{"formula": "Li3Au4Al", "sg": "I4/mmm", "xc": "r2SCAN", "unit cell volume [Å³]": 238.6, "number of formula units Z": 2, "volume per atom [Å³]": 14.91}
{"formula": "Sr2Pb2Ti3O10", "sg": "Fmm2", "xc": "r2SCAN", "unit cell volume (Z = 4) [Å³]": 885.4}
{"formula": "GaB5N6", "sg": "P-62m", "xc": "PET-OMAD-S+D3(BJ) (machine-learned potential)", "unit cell volume [Å³]": 112.3, "number of formula units Z": 1}
{"formula": "Cu2ZnSnS3Se", "sg": "P1", "xc": "PBEsol", "unit cell volume (8 atoms) [Å³]": 161.3, "volume per atom [Å³]": 20.17}